monoclinic Na(CH4ON2)Cl·H2O [C2] | r2SCAN+rVV10 (remark: without LO-TO splitting) | top optical phonon: 3604 cm-1
La2Pd4GaAs3 [P-4m2] | r²SCAN | quadrupole coupling size (Ga): 31.6 MHz | highest NQR line (Ga): 15.8 MHz
AgBiCr2O8 [I-4], interstitial Cr | r2SCAN with HSE06 band edges (remark: further charges may be stable; By its imaginary polar vibration the perfect crystal would distort at 0 K, and these numbers are for the undistorted form) | unpaired electrons (charge +5): 1 | unpaired electrons (charge 0): 4
orthorhombic TaCrNi [Amm2] | r²SCAN | plasma frequency: 2.24 eV | rms Fermi velocity: 1.64 ×10⁵ m/s | resistivity times mean free path: 17.7 ×10⁻¹⁶ Ω m² | lowest plasma frequency: 2.05 eV | highest plasma frequency: 2.38 eV | resistivity times mean free path along best axis: 16.6 ×10⁻¹⁶ Ω m²